First-principles data

Calculations on a Cr(100) [Im-3m]/CaCrO4(101) [I41/amd] Schottky contact with r2SCAN+rVV10 with HSE06 band edges (remark: this method failed a lab check: a barrier's change between two metals on one substrate) yield a Schottky barrier Φn of 0.88 eV and a Schottky barrier Φp of 2.68 eV.
Calculations on a LaCd(110) [Pm-3m]/K3Sb(10-10) [P63/mmc] Schottky contact with r2SCAN+rVV10 with HSE06 band edges (remark: this method failed a lab check: a barrier's change between two metals on one substrate) yield a Schottky barrier Φn of -0.38 eV and a Schottky barrier Φp of 1.25 eV.